Calculated properties

HSE06 gives Cs2TaNiS4 (Fddd) a computed least direct gap of 2.58 eV and a computed band gap with spin-orbit coupling of 2.58 eV.
r2SCAN+U+rVV10 predicts that Cr$_{2}$ZnF$_{12}$ (P$\bar{1}$, triclinic) has a mean Bader basin volume (Zn) of 8.3 Å³, a mean Bader basin volume (Cr) of 5.8 Å³ and a mean Bader basin volume (F) of 13.0 Å³.
r2SCAN shifted to the HSE06 gap predicts that SnSrF$_{6}$ (Fm$\bar{3}$m, cubic) has an onset of direct absorption at 10 per μm of 8.93 eV, a direct absorption at 589 nm of 0.00 per μm and an efficiency of an ideal solar cell 0.5 μm thick by direct absorption of 0.0 %.
PBEsol predicts that PbSnHf$_{4}$As$_{6}$ (I$\bar{4}$2m, tetragonal) (+1.6% biaxial strain in the (100) plane, other dimensions held) has a mean distance to the nearest neighbour of 2.772 Å, a shortest distance from Sn to its first shell of neighbours of 2.704 Å and a longest distance from Sn to its first shell of neighbours of 3.030 Å.
r2SCAN+rVV10 gives PtLiCsBr$_{6}$ (P312, trigonal) an energy above hull of 90 meV/atom, a cohesive energy of 2.96 eV/atom, a density of 4.35 g/cm³ and a formation energy with spin-orbit coupling of -1.019 eV/atom.
r2SCAN gives K3NpO4(OH)2 (Pccn) a shear modulus of 18.6 GPa, a Young's modulus of 47.6 GPa, a Poisson ratio of 0.28, a density of 4.18 g/cm³, a hydrostatic bulk modulus of 35.4 GPa and a universal anisotropy index of 0.39.
r2SCAN + SOC gives SiN$_{2}$H$_{4}$F$_{2}$ (C2/m, monoclinic) a valence spin splitting of 0.00 meV, a valence spin splitting coefficient α of 0.00 eV Å, a conduction spin splitting of 0.00 meV and a conduction spin splitting coefficient α of 0.00 eV Å.
r2SCAN gives OsSc$_{4}$Cl$_{4}$ (C2/c, monoclinic) (at 600 K) a lattice thermal conductivity (a) of 1.0 W/(m K), a lattice thermal conductivity (b) of 1.0 W/(m K) and a lattice thermal conductivity (c) of 2.4 W/(m K).
r2SCAN gives BaScMgPt2 (I-4m2) a width of hyperbolic range of 0.00 eV and a mean interband ε2 from 800 to 2500 nm of 31.
r2SCAN+U predicts that NiCoTeO6 (P42nm) has an energy above hull of 48 meV/atom, a density of 6.27 g/cm³ and a formation energy with spin-orbit coupling of -1.097 eV/atom.
r2SCAN gives a silicon atom occupying an antimony lattice site (site 3 of 7) in Ga$_{5}$In$_{2}$Sb$_{7}$ (Cm, monoclinic) (1 in 21) a lattice constant a of 7.614 Å, a lattice constant b of 4.398 Å, a lattice constant c of 25.34 Å, a mean distance from the doped site to its 4 nearest neighbours of 2.554 Å and a change in volume per atom of -1.711 %.
PET-OMat-S (machine-learned potential) gives sodium sulfhydrate (P2$_{1}$/m, monoclinic) a lowest optical phonon at the zone centre (negative if imaginary) of 77.95 cm⁻¹.
r2SCAN gives Y6CoBiSb (P-6) (remark: doubtful: the average over energy may be far from the value at the Fermi level itself, and can even change the other way) a density of states within about 0.2 eV of the Fermi level of 1.212 states/eV per atom.
r2SCAN with HSE06 band edges predicts that a chlorine atom occupying an oxygen lattice site in calcium dioxide (C2/c, monoclinic) (in equilibrium with the phases into which the crystal would decompose) has a formation energy with Fermi level in mid gap of 2.15 eV.
PET-OMAD-S (machine-learned potential) gives InZrSi$_{2}$ (P4/mmm, tetragonal) a lowest optical phonon at the zone centre (negative if imaginary) of 86.89 cm⁻¹.
r2SCAN gives Sn$_{3}$Pd$_{5}$ (Cmmm, orthorhombic) a nearest neighbours (Pd–Sn) of 2.63 Å.